With GGA-PBEsol, we obtain for Cu1 Ir1 W1 (#129) a ρ$_{0λ}$ within the basal plane of 6.142 10⁻¹⁶ Ω m², a ρλ product along [001] of 15.96 10⁻¹⁶ Ω m², a ν$_{H}$ of 0.322, a longitudinal sound velocity v$_{l}$ (polycrystalline) of 4.804 km s⁻¹, a v$_{t}$ (polycrystal) of 2.464 km s⁻¹ and a Debye temperature Θ$_{D}$ from the average sound velocity of 342.8 K. With r²SCAN, we obtain for Au3 Ir1 (#139) (lattice parameters set to IrPt$_{3}$ values) a ρ$_{0λ}$ within the basal plane of 8.557 10⁻¹⁶ Ω m² and a ρλ product along [001] of 12.54 10⁻¹⁶ Ω m². Calculations on Co1 Ge2 Pt1 Si2 (#166) with GGA-PBEsol yield a ρ$_{0λ}$ within the basal plane of 16.22 10⁻¹⁶ Ω m², a ρλ product along [001] of 20.52 10⁻¹⁶ Ω m², a ν$_{H}$ of 0.379, a longitudinal sound velocity v$_{l}$ (polycrystalline) of 4.996 km s⁻¹, a v$_{t}$ (polycrystal) of 2.203 km s⁻¹ and a Debye temperature Θ$_{D}$ from the average sound velocity of 299.2 K. Calculations on Ba1 Ge1 In1 (#156) with r²SCAN yield a ρ$_{0λ}$ within the basal plane of 25.20 10⁻¹⁶ Ω m² and a ρλ product along [001] of 25.88 10⁻¹⁶ Ω m². Calculations on N3 Y1 Zr2 (#164) with GGA-PBEsol yield a ρ$_{0λ}$ within the basal plane of 9.613 10⁻¹⁶ Ω m², a ρλ product along [001] of 13.45 10⁻¹⁶ Ω m², a ν$_{H}$ of 0.227, a longitudinal sound velocity v$_{l}$ (polycrystalline) of 8.000 km s⁻¹, a v$_{t}$ (polycrystal) of 4.754 km s⁻¹ and a Debye temperature Θ$_{D}$ from the average sound velocity of 675.7 K. With GGA-PBEsol, we obtain for NiAs-type SnCu a ρ$_{0λ}$ within the basal plane of 8.452 10⁻¹⁶ Ω m² and a ρλ product along [001] of 10.04 10⁻¹⁶ Ω m². Calculations on N1 Ti1 V1 (#123) (lattice parameters set to TiTaN values) with r²SCAN yield a ρ$_{0λ}$ within the basal plane of 15.96 10⁻¹⁶ Ω m² and a ρλ product along [001] of 23.07 10⁻¹⁶ Ω m². Calculations on IrRh (P-6m2) with DFT-LDA yield a ρ$_{0λ}$ within the basal plane of 4.813 10⁻¹⁶ Ω m² and a ρλ product along [001] of 3.100 10⁻¹⁶ Ω m². With GGA-PBEsol, we obtain for delta′-NbN (P63/mmc) (-1.6% uniaxial strain along [0001]) a ρ$_{0λ}$ within the basal plane of 22.10 10⁻¹⁶ Ω m², a ρλ product along [001] of 14.48 10⁻¹⁶ Ω m², an elastic strain energy of 4.880 meV/atom and a σ$_{uniaxial}$ (tensile > 0) of -9.398 GPa. With r2SCAN+D3(BJ)-ATM, we obtain for Cu1 Ta1 (#187) (lattice parameters set to TaAl values) a ρ$_{0λ}$ within the basal plane of 12.54 10⁻¹⁶ Ω m² and a ρλ product along [001] of 11.75 10⁻¹⁶ Ω m². With GGA-PBEsol, we obtain for Co1 Hf1 Pd1 Si2 (#119) a ρ$_{0λ}$ within the basal plane of 20.17 10⁻¹⁶ Ω m², a ρλ product along [001] of 7.274 10⁻¹⁶ Ω m², a ν$_{H}$ of 0.311, a longitudinal sound velocity v$_{l}$ (polycrystalline) of 5.673 km s⁻¹, a v$_{t}$ (polycrystal) of 2.971 km s⁻¹ and a Debye temperature Θ$_{D}$ from the average sound velocity of 409.0 K. With r²SCAN, we obtain for V2 W1 (#139) (lattice parameters set to Nb$_{2}$W values) a ρ$_{0λ}$ within the basal plane of 5.889 10⁻¹⁶ Ω m² and a ρλ product along [001] of 11.61 10⁻¹⁶ Ω m². With GGA-PBEsol, we obtain for Al1 Cu1 Ti1 (#194) a ρ$_{0λ}$ within the basal plane of 21.50 10⁻¹⁶ Ω m², a ρλ product along [001] of 4.063 10⁻¹⁶ Ω m², a ν$_{H}$ of 0.270, a longitudinal sound velocity v$_{l}$ (polycrystalline) of 6.524 km s⁻¹, a v$_{t}$ (polycrystal) of 3.664 km s⁻¹ and a Debye temperature Θ$_{D}$ from the average sound velocity of 500.0 K. Calculations on Cu1 Zn1 Zr1 (#187) (lattice parameters set to ZrAuCu values) with r2SCAN+rVV10 yield a ρ$_{0λ}$ within the basal plane of 20.49 10⁻¹⁶ Ω m² and a ρλ product along [001] of 5.691 10⁻¹⁶ Ω m². Calculations on Nb (Im-3m) (-1.5% uniaxial strain along [001]) with r²SCAN yield a ρ$_{0λ}$ within the basal plane of 3.994 10⁻¹⁶ Ω m², a ρλ product along [001] of 3.903 10⁻¹⁶ Ω m², an elastic strain energy of 2.109 meV/atom and a σ$_{uniaxial}$ (tensile > 0) of -2.222 GPa.